First-principles data

Formula  Space group  Case  Theory  Remark  Result
rhombohedral NbMo3(0001) slab  No. 166  5.5 Å slab  DFT (r2SCAN)  -  specific surface energy 3.2 J/m^2
tetragonal Ga2GeSe  No. 122  -  DFT (r2SCAN)  -  calculated density 5.08 g cm⁻³; energy above the convex hull of competing phases -8 meV/atom; E_coh 3.37 eV/atom
monoclinic YOF  No. 14  Y self-interstitial, growth conditions most conducive to defect formation  r²SCAN with HSE06 band edges  further charges may be stable  E_form (EF at midgap) 1.68 eV
In2GeSe4  C2/m  Pd on Ge's site  the study of a defect in HSE06 (with r²SCAN+rVV10's lattice and size correction)  -  defect acceptor ionization energy EA − EV calculated with HSE06 0.23 eV; deepest defect energy level above the VBM or below the CBM, whichever is closer (DFT-HSE06) 0.23 eV
orthorhombic Sr2PtO4  No. 65  -  DFT (PBEsol)  doubtful  ⟨ε∞⟩ 4.345; directionally averaged long-wavelength refractive index 2.084
cubic Co5MnS8  No. 216  -  DFT (r2SCAN)  -  avg. Bader charge (Co) 0.82 e; avg. Bader charge (Mn) 1.19 e; avg. Bader charge (S) -0.66 e
tetragonal Nb5Se4(110) slab  No. 87  -  RPBE  -  ΔE_O (RPBE) -0.603 eV
Cs2CuZnCl6  I4/mmm  -  r²SCAN+U+rVV10  -  net spin moment 0.0 μ_B/atom
tetragonal La5AgZn4(105) slab  No. 123  outermost layer La5AgZn4, subsurface La5AgZn4  DFT (r2SCAN)  -  displacement of surface lanthanum atoms away from the middle of the slab -0.06 Å; displacement of surface zinc atoms away from the middle of the slab -0.12 Å; displacement of surface silver atoms away from the middle of the slab -0.18 Å
diamond-cubic C  -  Ar hopping between interstitial positions, neutral charge state  CCSD(T) embedded in RPA+  At the highest saddle the closed shell isn't the lowest electronic state; r2SCAN's value in the smaller cell, where this and the later corrections are taken, differs from the larger cell's by 0.23 eV  E_mig for diffusion in three dimensions 2.74 eV
a-In2O3–Al2O3 (60 mol% In2O3, 40 mol% Al2O3)  -  -  r²SCAN+rVV10  a learned potential made the glass  high-frequency dielectric constant 3.75; static permittivity εs 12.9
CuScS2  C2/m  -  DFT (r2SCAN)  -  compression modulus 77 GPa
BaSr2O3  P-3m1  Sr on Ba's site, in the growth that favours it most  r²SCAN with HSE06 band edges  Its formation energy is below zero at every Fermi level, so either the crystal takes up this defect in bulk, or a competing phase that would limit it isn't listed  formation energy at the VBM for charge state 0 -0.21 eV
triclinic MgAl2SeS2Te  No. 1  -  DFT (r2SCAN)  -  calculated density 3.232 g cm⁻³; nearest-neighbor distance averaged over all atoms 2.365 Å; lattice constant a 5.691 Å; unit cell dimension b 5.927 Å; c-axis length 6.575 Å; Al-site bond length averaged over the 4 nearest neighbours 2.386 Å
rhombohedral Sr4PdO6  No. 167  -  DFT (r2SCAN)  -  mean on-site interatomic force constant (IFC) for Sr 129 N/m; mean on-site interatomic force constant (IFC) for Pd 529 N/m; mean on-site interatomic force constant (IFC) for O 143 N/m
hexagonal Mo2S3Se  No. 187  neutral Mo self-interstitial, calculated in a cell of 36 atoms  rVV10  doubtful: the moment doesn't fit the electron count, so bands are partly filled on this k-mesh  net μ_spin per cell 1.521 μB; maximum spin magnetic moment on a single atom 1.259 μB
cubic BaSrSi  No. 216  -  DFT (r2SCAN)  -  average volume per atom 40 Å^3/atom
orthorhombic YAsS3  No. 40  600 K  r²SCAN+rVV10  -  phonon thermal conductivity in the a direction inside one 100 nm grain 0.79 W/(m K); intragrain lattice thermal conductivity along b for a grain size of 100 nm 0.71 W/(m K); grain-interior phonon thermal conductivity parallel to c at 100 nm grain size 0.53 W/(m K)
orthorhombic K2NaTlP2  No. 72  -  r²SCAN+rVV10  -  3p-projected electron count per K site in the occupied bands 6.0; normalized first moment of the occupied K 3p projected density of states about the VBM -14.54 eV; 6s-projected electron count per Tl site in the occupied bands 1.2; normalized first moment of the occupied Tl 6s projected density of states about the VBM -6.41 eV; 6p-projected electron count per Tl site in the occupied bands 1.8; 3p-projected electron count per P site in the occupied bands 4.3
LaTiIr2Zn  I-4m2  -  DFT (r2SCAN)  -  rigidity modulus 27.1 GPa; Young's modulus of elasticity 76.4 GPa; Poisson ratio 0.41; calculated density 11 g cm⁻³; incompressibility K 137 GPa; AU 0.80
trigonal Np2ONS  No. 156  -  DFT (r2SCAN)  -  magnetic polarization J 0.93 T
wurtzite GaN  -  substitutional Zr on the Ga site  hybrid DFT (HSE06)  -  net magnetic moment of the defect with charge +1 0 μB
hexagonal La2O3  No. 164  300 K  DFT (r2SCAN)  -  ω at 50% κph accumulation 68 cm-1; ω at 90% κph accumulation 255 cm-1
GaGe3C3N  Pm  -  AFQMC  -  E_coh 5.211 eV/atom